{"compound": "Sc2AgAu intermetallic", "space_group": "P4/mmm", "method": "r²SCAN", "L*": 64, "color coordinate a*": 15, "CIELAB yellow-blue coordinate b*": 3, "CIE 1976 a,b chroma": 15}
{"compound": "ZrSbSe", "space_group": "Immm", "method": "r²SCAN", "L*": 73, "color coordinate a*": 2, "CIELAB yellow-blue coordinate b*": 1, "CIE 1976 a,b chroma": 2}
{"compound": "Ga2Nb3S6 (gallium niobium sulfide)", "space_group": "R32", "method": "r²SCAN+rVV10", "L*": 69, "color coordinate a*": 0.00, "CIELAB yellow-blue coordinate b*": -1, "CIE 1976 a,b chroma": 1}
{"compound": "AuRhTe2 (gold rhodium telluride)", "space_group": "R-3m", "method": "r²SCAN+rVV10", "L*": 72, "color coordinate a*": -1, "CIELAB yellow-blue coordinate b*": 1, "CIE 1976 a,b chroma": 1}
{"compound": "Cu2AuSi (copper gold silicide)", "space_group": "Pmmm", "method": "r²SCAN", "L*": 87, "color coordinate a*": 0.00, "CIELAB yellow-blue coordinate b*": 7, "CIE 1976 a,b chroma": 7}
{"compound": "LaY2MgO (lanthanum yttrium magnesium oxide)", "space_group": "P4/mmm", "method": "r²SCAN", "L*": 82, "color coordinate a*": -5, "CIELAB yellow-blue coordinate b*": 4, "CIE 1976 a,b chroma": 6}
{"compound": "YRh2Al10 intermetallic", "space_group": "Cmcm", "method": "r²SCAN", "L*": 83, "color coordinate a*": 0.00, "CIELAB yellow-blue coordinate b*": 2, "CIE 1976 a,b chroma": 2}
{"compound": "Ni5Cu2Ga2 intermetallic", "space_group": "C2/m", "method": "r²SCAN", "L*": 81, "color coordinate a*": 2, "CIELAB yellow-blue coordinate b*": 6, "CIE 1976 a,b chroma": 6}
{"compound": "SnSbAs2", "space_group": "Cm", "method": "r²SCAN+rVV10", "L*": 89, "color coordinate a*": -1, "CIELAB yellow-blue coordinate b*": -1, "CIE 1976 a,b chroma": 1}
{"compound": "Ag2Te2S", "space_group": "C2/m", "method": "r²SCAN+rVV10", "L*": 56, "color coordinate a*": 6, "CIE 1976 a,b chroma": 7}
{"compound": "FeNi6Cu", "space_group": "P-6m2", "method": "r²SCAN", "L*": 86, "color coordinate a*": 0.00, "CIELAB yellow-blue coordinate b*": 2, "CIE 1976 a,b chroma": 2}
{"compound": "BaSi2 (barium silicide)", "space_group": "P6/mmm", "method": "r²SCAN", "L*": 67, "color coordinate a*": 21, "CIELAB yellow-blue coordinate b*": 8, "CIE 1976 a,b chroma": 23}